Simulation summary

We ran r²SCAN+rVV10 on RbNa<sub>3</sub>Ag<sub>2</sub>As<sub>2</sub> (Pm, monoclinic) and found that its hole mass (along b) is 0.24 m_e, its hole mass (at 8° from [101]) is 1.3 m_e and its hole mass (at 13° from [10−1]) is 2.7 m_e.
When Eu<sub>3</sub>GaO<sub>6</sub> (Cmc2<sub>1</sub>, orthorhombic) is calculated with DFT (r2SCAN), the electron density of states mass is 23 m_e, the effective density of conduction states at 300 K is 2.7e+21 per cm³, the distance to the next conduction band of its spin is 0.00 eV, the distance to the conduction bottom of the other spin is 3.34 eV, the hole mass is 4.8 m_e and the hole density of states mass is 3.0 m_e.
We ran DFT (PBEsol) on SnTaNbO<sub>6</sub> (Cm, monoclinic) ((001) in-plane biaxial strain of -1%) and found that its lowest optical phonon at the zone centre (negative if imaginary) is -56.86 cm⁻¹.
When K2AgIrH6 (P-3m1) is calculated with DFT (r2SCAN) (remark: without LO-TO splitting), the highest zone-center phonon is 1995 cm-1.
We ran r²SCAN+rVV10 on Y2Cr2S5 (Pbam) and found that its density is 4.11 g/cm³, its energy above competing phases is 85 meV/atom, its cohesive energy is 5.17 eV/atom and its states at Fermi level is 0.39 per eV per atom.
We ran DFT (r2SCAN) on Li<sub>4</sub>Ag<sub>3</sub>CaF<sub>12</sub> (Im-3, cubic) and found that its energy above hull is 5 meV/atom, its cohesive energy is 3.88 eV/atom and its density is 4.80 g/cm³.
We ran r²SCAN+U on Bi2CoMnO6 (C2/c) and found that its density is 8.74 g/cm³ and its energy above competing phases is 22 meV/atom.
When Eu6AsO12 (R-3) is calculated with DFT (r2SCAN), the site moments (Eu) is 5.88 μB.